stannite Ag2ZnSiSe4, (001) biaxial strain, ε∥ = -1.5%, ε⊥ = 0 by PBEsol => strain energy Es 4.657 meV/atom, mean in-plane stress (negative in compression) -2.008 GPa